Gd<sub>2</sub>Ir<sub>3</sub>Ga (R-3m)
functional: the free ion's multiplets
free f ion's effective moment at 300 K: 7.9 μB

Sm<sub>7</sub>Cd<sub>6</sub>Si<sub>2</sub> (Cmmm)
functional: the free ion's multiplets
free f ion's effective moment at 300 K: 1.6 μB

EuAsO<sub>4</sub> (Cmcm)
functional: the free ion's multiplets
free f ion's effective moment at 300 K: 3.1 μB

KYbV<sub>2</sub>O<sub>7</sub> (C2)
functional: the free ion's multiplets
free f ion's effective moment at 300 K: 4.5 μB